First-principles data

At the CHGNet 0.3.0 (machine-learned potential) level, BaAu5 (P6/mmm) shows a volume of the conventional unit cell (Z = 1) of 139.0 Å³.
According to HSE06 hybrid DFT, Nb2Ge (P-62m) has a volume of the conventional unit cell of 152.3 Å³, a number of formula units Z of 3 and a volume per atom of 16.92 Å³.
At the r2SCAN meta-GGA level, In3Te2 (R-3m) shows a volume of the conventional unit cell (hexagonal axes) of 464.1 Å³ and a number of atoms in the cell of 15.
According to r2SCAN+rVV10, Pd6Ge2Te (P-62m) has a volume of the conventional unit cell of 142.3 Å³ and a number of atoms in the cell of 9.
According to DFT (PBE), CoNi3Si4 (R3) has a volume of the conventional unit cell (hexagonal axes) of 270.7 Å³ and a number of atoms in the cell of 24.
According to DFT-LDA, rock-salt LaSe has a volume of the conventional unit cell of 214.0 Å³, a number of formula units Z of 4 and a volume per atom of 26.75 Å³.
At the r2SCAN meta-GGA level, ScAl3 (R-3m) shows a volume of the conventional unit cell (hexagonal axes, Z = 9) of 616.6 Å³.
According to HSE06 hybrid DFT, CaTe (P63/mmc) has a volume of the conventional unit cell (4 atoms) of 131.2 Å³.
According to r2SCAN meta-GGA, Ca2PtSn3 (Fmmm) has a volume of the conventional unit cell of 1295 Å³ and a number of atoms in the cell of 48.
According to r2SCAN+rVV10, NaNpI4 (C2/m) has a volume of the conventional unit cell (Z = 2) of 490.1 Å³ and a volume per atom of 40.84 Å³.
At the r2SCAN meta-GGA level, Ga2AlBP4 (R3m) shows a volume of the conventional unit cell (hexagonal axes, 24 atoms) of 436.7 Å³ and a volume per atom of 18.19 Å³.
At the DFT (PBE) level, GaInBP3 (P3m1) shows a volume of the conventional unit cell (6 atoms) of 117.7 Å³.
At the DFT-LDA level, SnSi5 (Imm2) shows a volume of the conventional unit cell (Z = 2) of 257.3 Å³.
At the DFT-LDA level, Pd3Al (Fm-3m) shows a volume of the conventional unit cell of 223.8 Å³ and a number of formula units Z of 4.
At the DFT (PBEsol) level, ZrSnSe4 (P-4m2) shows a volume of the conventional unit cell of 146.7 Å³ and a number of atoms in the cell of 6.
At the r2SCAN+rVV10 level, Y8CoAl7W8O48 (P1) shows a volume of the conventional unit cell (Z = 1) of 785.5 Å³.